First-principles data

[r2SCAN+U] trigonal RbCaPuBr6 in P-31c: mean Bader atomic volume of rubidium = 30.8 Å3, mean Bader atomic volume of calcium = 13.9 Å3, mean Bader atomic volume of plutonium = 21.6 Å3, mean Bader atomic volume of bromine = 44.7 Å3
[r2SCAN+rVV10] LiTl3U2Se6 in C2/m: DOS(E_F) (with SOC) = 0.19 per eV per atom